Computed values

Sr$_4$NiZn$_3$ in Pm, #6 by r²SCAN → unit-cell volume 241.2 Å³, number of atoms in the cell 8
Zn$_3$GeO$_5$ in P2$_1$, #4 by r²SCAN → volume of the unit cell (Z = 4) 463.0 Å³
Ta$_2$FeAl$_3$ in R$\bar{3}$m, #166 by r²SCAN → unit cell volume (hexagonal axes, 18 atoms) 267.7 Å³
TiAl$_3$B$_8$ in P6/mmm, #191 by r²SCAN → volume of the conventional unit cell (12 atoms) 101.5 Å³, volume per atom 8.460 Å³
NbRhCo4 in F-43m by PET-OMat-S (machine-learned potential) → unit cell volume (Z = 4) 298.3 Å³
CoVAsO$_6$ in P4$_2$nm, #102 by PBE → cell volume V 171.4 Å³, number of formula units Z 2
Na2HgO2 in I4/mmm by HSE06 → volume of the unit cell 156.3 Å³, number of atoms in the cell 10
Ti$_3$Mo$_4$ in C2/m, #12 by PET-OMat-S (machine-learned potential) → conventional cell volume (Z = 2) 223.0 Å³
CdCl2-type NiCl$_2$ by vdW-DF-C09 → unit cell volume (hexagonal axes) 168.5 Å³, number of formula units Z 3
Zr3SiO8 in P-43m by SevenNet-l3i5 (machine-learned potential) → unit cell volume 130.7 Å³, number of atoms in the cell 12
MoCo$_2$B$_2$ in I4/mmm, #139 by r²SCAN → volume of the conventional unit cell 91.91 Å³, number of atoms in the cell 10, volume per atom 9.191 Å³
Si$_2$GeO$_6$ in C2, #5 by SevenNet-0 (machine-learned potential) → unit cell volume 246.6 Å³, number of atoms in the cell 18